Calculated properties

When CoPd4In5 (P4/mmm) is calculated with MS-B86bl (remark: doubtful: it includes the strain energy of another functional's geometry), the formation enthalpy is -0.40 eV per atom.